{"compound": "SnCdCu2Te3S", "space_group": "Cm, No. 8", "system": "free holes", "method": "r2SCAN+SOC", "remark": "The undoped crystal's own electrons and holes change the coefficient by 10 μV/K or more up to 10¹⁸ per cm³ at 300 K, up to 10¹⁹ at 600 K and up to 10²⁰ at 900 K, and the second set's often at heavier doping and lower temperature too. Those values, of which some even have their sign reversed, hang on the gap, and on giving electrons and holes the same relaxation time. r2SCAN usually makes a gap too narrow. HSE06 gives these bands a gap of 0.62 eV", "thermopower S with 1e+18 carriers/cm³ at 300 K [uV/K]": 134, "thermopower S with 1e+19 carriers/cm³ at 300 K [uV/K]": 236, "thermopower S with 1e+20 carriers/cm³ at 300 K [uV/K]": 109, "thermopower S with 1e+21 carriers/cm³ at 300 K [uV/K]": 46}